DFT results

* CaMg₂Sb₂ (C2/m): PET-OMAD-S (machine-learned potential) direction-averaged CLTE at 300 K 15.88 ppm/K, heat-capacity-weighted average of the mode Grüneisen parameters at 300 K 1.335, isobaric heat capacity at 300 K 120.60 J/(mol K), S(298.15 K) 182.50 J/(mol K)
* melt-quenched amorphous 95.3SiO2-4.7La2O3 (mol%): r2SCAN+rVV10 (remark: a learned potential made the glass; the cells have voids) phonon entropy Sph (T = 300 K) 1.80 k_B per atom, zero-point vibrational energy (ZPVE) 101 meV/atom
* Mg3La (Fm-3m): GGA-PBEsol frequency of the lowest Γ-point optical mode (negative values denote imaginary frequencies) 167.4 cm-1, direction-averaged CLTE at 300 K 17.67 ppm/K, heat-capacity-weighted average of the mode Grüneisen parameters at 300 K 1.355, isobaric heat capacity at 300 K 98.00 J/(mol K), S(298.15 K) 139.92 J/(mol K)
* Ta₂Fe₃Al (P6₃/mmc): r²SCAN E_hull 0.0 meV/atom, cohesive energy (E_coh) 5.82 eV per atom, DOS(EF) 0.53 per eV per atom, bare linear specific-heat coefficient γb 7.44 mJ/(mol K²), D_calc 11.27 g/cm^3, formation energy per atom including spin-orbit coupling -0.246 eV per atom